Computed values

compound  space group  system  functional  computed electronic band gap [eV]
alpha-magnesium pyrophosphate  -  -  DFT-r2SCAN  6.12
HgS5SeZn5  P3m1, #156  -0.8% strain applied along the [0001] axis  DFT (LDA)  0.98
LaNiRhSbSn  P4/nmm, #129  -1% biaxial strain parallel to (100)  BEEF-vdW  0.00
(10-10)-oriented ordered Zr0.5Ti0.5N surface  P-3m1, #164  3.6-Å-thick slab  DFT-HSE06  0.00
Fe12Rh  R-3  -  DFT-r2SCAN  0.00
ordered HgGeSe0.5S0.5  Pmm2, #25  superlattice with a 1 + 1 repeat  DFT-HSE06  0.00
LaRuPbSi  P21/m  +1% uniaxial strain along [010]  r2SCAN+SOC  0.00
Ca2SbN3  C2/c  -  evGW@r2SCAN  2.83